Compound & Symmetry & Functional & Result \\
\hline
MgFe4(PO4)4 & P1 & r²SCAN+U & energy above the convex hull 96 meV atom⁻¹; calculated density 2.78 g/cm^3 \\
Ca3NBr3 & P21/m & r²SCAN+rVV10 & energy above the convex hull 22 meV atom⁻¹; cohesive energy Ec 4.19 eV atom⁻¹; calculated density 3.65 g/cm^3 \\